Simulation summary

La2Co2S5 (Pnma) was studied in HSE06+D3, where its unit-cell volume equals 739.4 Å³ and its number of formula units Z equals 4.

Within r2SCAN+rVV10, Ta2NbBi (P4/mmm) is found to have a unit cell volume of 435.6 Å³ and a number of atoms in the cell of 20.

Within r2SCAN meta-GGA, SmPS4 (I4_1/acd) is found to have a volume of the conventional unit cell (96 atoms) of 2276 Å³.

Within r2SCAN meta-GGA, TcRu3Ge4 (P2_1) is found to have a unit cell volume of 229.4 Å³ and a number of formula units Z of 2.